Computed values

Formula	Space group	Case	Method	Remark	Result	lab value
orthorhombic OsAs2 (010) covered by orthorhombic Co2Si (100)	-	-	r²SCAN+rVV10	-	shortest film–substrate distance 2.15 Å; interfacial dipole shift -0.680 eV	-
Co9NdSi2	#141	-	r²SCAN	-	mean atoms-in-molecules (AIM) basin volume for Nd 17.4 Å³; mean atoms-in-molecules (AIM) basin volume for Co 12.1 Å³; mean atoms-in-molecules (AIM) basin volume for Si 11.7 Å³	-
D022 TaAl3	I4/mmm	Mg substituting for Al (site 1 of 2), 1 in 27	HSE	-	near-Fermi-level density of states (DOS, window half-width ≈ 0.4 eV) 0.158 states/eV per atom	-
cubic SrO (100)/cubic SrTe (100) heterostructure	-	-	r²SCAN+rVV10 with HSE06 band edges	-	valence-band edge of SrO above that of SrTe -1.53 eV; conduction-band edge of SrO above that of SrTe 1.05 eV	-
Zr3CoAl3Si2	P-62m	-	r²SCAN	-	logarithmic volume derivative of the magnetic moment 1.40; modulus of hydrostatic compression 136 GPa	-
Rb3PSe4	I-43m	-	G₀W₀@r²SCAN	-	calculated QP gap at the G0W0 level 3.76 eV	-
Sn2Ca3O7	#36	-	a learned potential, on slabs that it relaxed and DFT didn't	-	area-weighted surface energy of the Wulff shape (MLIP-relaxed slabs, no DFT relaxation) 1.37 J/m²; relative area of the predominant {hkl} family on the equilibrium crystal shape (ECS), from MLIP-optimized slabs without DFT reoptimization 35 %; Wulff shape flatness (MLIP-relaxed slabs, no DFT relaxation) 1.15; Wulff shape elongation (MLIP-relaxed slabs, no DFT relaxation) 1.18; Wulff shape sphericity (MLIP-relaxed slabs, no DFT relaxation) 0.90	-
P63/mmc MoS2(0001) on C2/c Nb2O5(100)	-	-	r²SCAN+rVV10 with HSE06 band edges	-	valence-band edge of MoS2 above that of Nb2O5 2.72 eV; conduction-band edge of MoS2 above that of Nb2O5 0.0642 eV	-
ScTiPt2	P4/mmm	-	GGA-PBEsol	-	(ρλ)_ab 6.439 10⁻¹⁶ Ω m²; bulk resistivity × MFP, c direction 18.00 10⁻¹⁶ Ω m²	-
BiYK2Te4	#10	-	r²SCAN + spin-orbit coupling	-	spin splitting of the valence band 0.00 meV; coefficient α of the SOC-induced valence-band spin splitting 0.00 eV Å; conduction-electron spin splitting 0.00 meV; spin-splitting coefficient α for conduction electrons 0.00 eV Å	-
ZnSe	#225	-	r²SCAN	-	near-Fermi-level density of states (DOS, window half-width ≈ 0.2 eV) 0.258 states/eV per atom; average vF 4.334 10⁵ m/s	-
Bi4GeTe7	#164	-	r²SCAN+rVV10	without LO-TO splitting	highest optical phonon frequency at Γ 152 cm^-1	-
Ag3Nb	#129	-	r²SCAN	-	near-Fermi-level density of states (DOS, window half-width ≈ 0.2 eV) 0.542 states/eV per atom	-
Co2CaF6	#162	-	r²SCAN+U	without LO-TO splitting	highest optical phonon frequency at Γ 463 cm^-1	-
AuCu4Y	#216	-	r²SCAN	-	unscreened free-electron (Drude) plasma energy 3.69 eV; lowest plasmon energy ħω_pl 10.07 eV; solar absorptivity of the opaque material 39 %; T_vis of a 10 nm film 23 %; avg. Im ε_inter for λ from 800 to 2500 nm 35	-
MgCd3SSe3	P3m1	-4.5% biaxial strain in the (0001) plane	r²SCAN+rVV10	-	CBM effective mass 0.14 m_e	-
BeZn3S4	#160	-	r²SCAN	-	one-dimensional rms displacement of Zn atoms at 0 K 0.046 Å; one-dimensional rms displacement of Be atoms at 0 K 0.072 Å; one-dimensional rms displacement of S atoms at 0 K 0.048 Å	-
half-Heusler PdYSb	-	selenium replacing antimony (Se(Sb))	HSE	further charges may be stable	ε(1+/0) − Ev 0.41 eV; Ec − ε(1+/0) 0.03 eV	-
Mg8Ir2Ag	C2/m	-	r²SCAN	-	Ir-5d N(EF) per eV per Ir atom 0.31; Ag-4d N(EF) per eV per Ag atom 0.029	-
RhF5	C2/c	-	r²SCAN+rVV10	-	Bader partial charge averaged over Rh sites 2.25 e; Bader partial charge averaged over F sites -0.45 e	-
UNd2Sr3As6	#12	-	r²SCAN+rVV10	4f levels left out	calculated smallest direct gap 0.63 eV; calculated Eg (with SOC) 0.50 eV; calculated minimum direct band gap with spin-orbit coupling 0.52 eV	-
AlScLa2O6	#14	nitrogen replacing oxygen (N(O)), 4e (0.33, 0.23, 0.04)	r²SCAN with HSE06 band edges	further charges may be stable	ZPL energy for electron capture by the 0 charge state 3.81 eV; relaxation energy E_rel (electron capture, initial charge 0) 0.93 eV; avg. phonon energy (e⁻ capture at q = 0) 61 meV; Huang–Rhys factor S (lower bound, electron capture, q = 0) 15.3; vertical emission energy for radiative electron capture by the 0 state 2.87 eV	-
CdAg2SiS3Se	#8	-	MACE-MPA-0 (machine-learned potential)	-	heat of formation -0.43 eV atom⁻¹	-
K2CsCl3	#71	(010) slab, 9.8 Å thick film	vdW-DF-C09	-	surface ionisation energy 5.59 eV	-
ZnCdMgS3	#1	using the MgCdZnSe3 cell parameters	r²SCAN	-	low-frequency dielectric constant 10.2	-
β-Sn	#141	ε_[110] = -3%, uniaxial	HSE	-	near-Fermi-level density of states (DOS, window half-width ≈ 0.2 eV) 0.412 states/eV per atom; average vF 14.20 10⁵ m/s	-
Nb3TiCN3	#156	ε_[11-20] = -3.6%, uniaxial	GGA-PBEsol	-	volume 10.3 Å^3/atom	-
La4O4Se3	#38	-	r²SCAN	-	stiffness coefficient c11 146 GPa; stiffness coefficient c12 46.5 GPa; stiffness coefficient c13 47.0 GPa; stiffness coefficient c22 171 GPa; stiffness coefficient c23 60.5 GPa; stiffness coefficient c33 117 GPa	-
W3Te2Se4	#187	holes	r²SCAN + spin-orbit coupling	The undoped crystal's own electrons and holes change the coefficient by 10 μV/K or more up to 10¹⁸ per cm³ at 600 K and up to 10¹⁹ at 900 K, and the second set's often at heavier doping and lower temperature too. Those values, of which some even have their sign reversed, hang on the gap, and on giving electrons and holes the same relaxation time. r2SCAN usually makes a gap too narrow. HSE06 gives these bands a gap of 0.77 eV	Seebeck coefficient (1e+18 cm⁻³ doping, 300 K) 441 uV/K; Seebeck coefficient (1e+19 cm⁻³ doping, 300 K) 243 uV/K; Seebeck coefficient (1e+20 cm⁻³ doping, 300 K) 65 uV/K; Seebeck coefficient (1e+21 cm⁻³ doping, 300 K) 44 uV/K	-
ZnCu2GeS4	#111	-	HSE	-	calculated bandgap 1.04 eV	ZnCu2GeS4 (wurtz-stannite, Pmn21): band gap = 2.14 eV (indirect, E parallel to b, extrapolated to 0 K, polarised optical absorption)
TiCuAgS3	#11	-	r²SCAN	-	Bader partial charge averaged over Ag sites 0.52 e; Bader partial charge averaged over Cu sites 0.49 e; Bader partial charge averaged over Ti sites 1.83 e; Bader partial charge averaged over S sites -0.95 e	-
MoSeS	#187	-	r²SCAN+rVV10	-	rigidity modulus 37.3 GPa; Young's modulus 91.0 GPa; Poisson's ratio σ 0.22; volumetric mass density 5.94 g/cc; modulus of hydrostatic compression 39.6 GPa; A^U 4.7	-